{"compound": "Ir7La2", "space_group": "R-3m", "method": "DFT-r2SCAN", "colour CIELAB (L*)": 84, "colour CIELAB (a*)": -2, "colour CIELAB (b*)": 5, "colour CIELAB (C*)": 5}
{"compound": "BiGaMg2", "space_group": "P4/mmm", "method": "DFT-r2SCAN", "colour CIELAB (L*)": 84, "colour CIELAB (a*)": -1, "colour CIELAB (b*)": -6, "colour CIELAB (C*)": 6}
{"compound": "AsPd8Te2", "space_group": "C2/m", "method": "DFT-r2SCAN", "colour CIELAB (L*)": 76, "colour CIELAB (a*)": 1, "colour CIELAB (b*)": 5, "colour CIELAB (C*)": 5}
{"compound": "Pt4Th3", "space_group": "R-3", "method": "DFT-r2SCAN", "colour CIELAB (L*)": 74, "colour CIELAB (a*)": 2, "colour CIELAB (b*)": 3, "colour CIELAB (C*)": 4}
{"compound": "As4La3Pt4", "space_group": "Immm", "method": "DFT-r2SCAN", "colour CIELAB (L*)": 71, "colour CIELAB (a*)": 0.00, "colour CIELAB (b*)": 3, "colour CIELAB (C*)": 3}
{"compound": "In4Ir2Mg", "space_group": "R-3m", "method": "DFT-r2SCAN", "colour CIELAB (L*)": 81, "colour CIELAB (a*)": 2, "colour CIELAB (b*)": 2, "colour CIELAB (C*)": 3}
{"compound": "AuSbAs", "space_group": "P213", "method": "DFT-r2SCAN", "colour CIELAB (L*)": 82, "colour CIELAB (a*)": 1, "colour CIELAB (b*)": 1, "colour CIELAB (C*)": 1}
{"compound": "Au2Mg5PdSn2", "space_group": "P4/mbm", "method": "DFT-r2SCAN", "colour CIELAB (L*)": 91, "colour CIELAB (a*)": 1, "colour CIELAB (b*)": 2, "colour CIELAB (C*)": 2}
{"compound": "Au3Zr2", "space_group": "I4/mmm", "method": "DFT-r2SCAN", "colour CIELAB (L*)": 73, "colour CIELAB (a*)": 4, "colour CIELAB (b*)": 1, "colour CIELAB (C*)": 4}
{"compound": "CaIrNiP2", "space_group": "I-4m2", "method": "DFT-r2SCAN", "colour CIELAB (L*)": 75, "colour CIELAB (a*)": -3, "colour CIELAB (b*)": 8, "colour CIELAB (C*)": 8}
{"compound": "Sc3Te4", "space_group": "Pbam", "method": "r²SCAN+rVV10", "colour CIELAB (L*)": 67, "colour CIELAB (a*)": -4, "colour CIELAB (b*)": 1, "colour CIELAB (C*)": 4}
{"compound": "CaMg6Sc", "space_group": "P-6m2", "method": "DFT-r2SCAN", "colour CIELAB (L*)": 84, "colour CIELAB (a*)": 0.00, "colour CIELAB (b*)": -1, "colour CIELAB (C*)": 1}
{"compound": "Ba2CuPtZn6", "space_group": "R-3m", "method": "DFT-r2SCAN", "colour CIELAB (L*)": 80, "colour CIELAB (a*)": -1, "colour CIELAB (b*)": 13, "colour CIELAB (C*)": 13}
{"compound": "GaIn4Sn2", "space_group": "R-3m", "method": "DFT-r2SCAN", "colour CIELAB (L*)": 90, "colour CIELAB (a*)": 3, "colour CIELAB (b*)": -2, "colour CIELAB (C*)": 3}
{"compound": "MgPd5Pt6", "space_group": "Immm", "method": "DFT-r2SCAN", "colour CIELAB (L*)": 88, "colour CIELAB (a*)": 0.00, "colour CIELAB (b*)": 4, "colour CIELAB (C*)": 4}
{"compound": "AlCaPd", "space_group": "Imma", "method": "DFT-r2SCAN", "colour CIELAB (L*)": 84, "colour CIELAB (a*)": -2, "colour CIELAB (b*)": 11, "colour CIELAB (C*)": 11}
{"compound": "CaN4NiTa2", "space_group": "Cmcm", "method": "DFT-r2SCAN", "colour CIELAB (L*)": 70, "colour CIELAB (a*)": -2, "colour CIELAB (b*)": 1, "colour CIELAB (C*)": 2}
{"compound": "AtPb2Sb", "space_group": "R-3m", "method": "r²SCAN+rVV10", "colour CIELAB (L*)": 83, "colour CIELAB (a*)": 2, "colour CIELAB (b*)": -6, "colour CIELAB (C*)": 6}
{"compound": "GaRuSc", "space_group": "P-62m", "method": "DFT-r2SCAN", "colour CIELAB (L*)": 77, "colour CIELAB (a*)": 2, "colour CIELAB (b*)": 0.00, "colour CIELAB (C*)": 2}
{"compound": "Mg4Zn2Al", "space_group": "R-3m", "method": "DFT-r2SCAN", "colour CIELAB (L*)": 91, "colour CIELAB (a*)": 1, "colour CIELAB (b*)": 0.00, "colour CIELAB (C*)": 1}
{"compound": "GeHfTe", "space_group": "P4/nmm", "method": "DFT-r2SCAN", "colour CIELAB (L*)": 67, "colour CIELAB (a*)": 0.00, "colour CIELAB (b*)": -8, "colour CIELAB (C*)": 8}
{"compound": "GeRhRuSc", "space_group": "F-43m", "method": "DFT-r2SCAN", "colour CIELAB (L*)": 76, "colour CIELAB (a*)": 1, "colour CIELAB (b*)": 8, "colour CIELAB (C*)": 8}
{"compound": "RbNaHg4", "space_group": "P6/mmm", "method": "DFT-r2SCAN", "colour CIELAB (L*)": 71, "colour CIELAB (a*)": 12, "colour CIELAB (b*)": 4, "colour CIELAB (C*)": 12}
{"compound": "Y3RhIr2In2Sn", "space_group": "Amm2", "method": "DFT-r2SCAN", "colour CIELAB (L*)": 74, "colour CIELAB (a*)": -3, "colour CIELAB (b*)": -5, "colour CIELAB (C*)": 6}